Computed values

Compound, Space group, experiment, Method, Remark, Formation energy from the elements [eV/atom]
o-SiP, -, formation enthalpy -61.9 kJ/mol (298 K), PET-OMat-S (machine-learned potential), doubtful: it includes the strain energy of another functional's geometry, -0.16
cubic K2BrCl, Fd-3m, -, HSEsol, -, -1.99
YRu2Ge2, I4/mmm, -, r²SCAN, -, -0.70
MgCd3Cl8, R-3m, -, r²SCAN, -, -1.57
orthorhombic K3BN2, Pnnm, -, r2SCAN+rVV10, -, -0.58
orthorhombic CoF3, Imma, "CoF3 (R-3c): formation enthalpy -185 kcal/mol, or -2.006 eV/atom (298 K)", r2SCAN+rVV10, -, -2.13
tetragonal BaIr2Ge2, I4/mmm, -, PBE, -, -0.61
Y4Rh4Si7, Cmcm, -, r²SCAN, -, -1.03
rhombohedral TiSiC2, R3m, -, PBE, -, -0.12
orthorhombic RbMnO2, Pnma, -, PBE, -, -1.57
tetragonal Cs2CoPdF6, P4/mmm, -, r2SCAN+U, -, -2.39
CsCaLu(CN2)F4, Pnma, -, r²SCAN, -, -2.72
rhombohedral TaNbMo3Mn, R3m, -, MACE-MPA-0 (machine-learned potential), -, -0.01
Na2HfF6, P21/c, -, r²SCAN, -, -3.66
ScAgSn, Ima2, -, r²SCAN, -, -0.49
tetragonal CaIn2Te4, I422, -, r2SCAN+rVV10, -, -0.79
ScGaN2, P3m1, -, PBEsol, -, -1.12
orthorhombic BaLa3Ga5Al, Amm2, -, r²SCAN, -, -0.65
triclinic CrO(OH)2, P1, -, r²SCAN, -, -1.53
anti-Ruddlesden-Popper Ba4Bi2O, -, -, r2SCAN+rVV10, -, -1.73
orthorhombic WTaC2, Pmm2, -, PET-MAD-S 1.6 (machine-learned potential), -, -0.29
triclinic Sr4CrOsTc2O12, P-1, -, r²SCAN, -, -2.42
rhombohedral MoCrB4, R-3m, -, r²SCAN, -, -0.38
monoclinic LaCo3, C2/m, -, r²SCAN, -, 0.06